Calculated properties

Crystal; Space group; System; Functional; Remark; Result
CsLuMgSe3; Cmcm; -; HSE06 hybrid DFT; -; calculated E_g 3.35 eV
orthorhombic RhMn; Pmma, No. 51; -; DFT (PBEsol); -; magnetic moment 0.00 μB/atom
orthorhombic PbSr3Te4; Pmmm, No. 47; -; r2SCAN+rVV10; -; electron effective mass m* 0.18 m₀
rhombohedral silver tantalate; R-3c, No. 167; interstitial hydrogen (H_i), chemical potentials set by the host's decomposition products; r2SCAN with HSE06 band edges; further charges may be stable; "E_f(q = +1, E_F = E_VBM) -0.81 eV; E_f(q = -1, E_F = E_VBM) 5.81 eV"